When BaAg2GaF8 (space group P-1) is calculated with HSE06 hybrid DFT, the max. abs. magnetic moment per Ag atom (within atomic spheres) is 0.33 μB and the max. abs. magnetic moment per F atom (within atomic spheres) is 0.11 μB.
When dolomite-type SrSn(BO3)2 (space group R-3) is calculated with r²SCAN+U, at the ground state's structure, the estimated EC − E_5d(Ce³⁺) is 0.33 eV.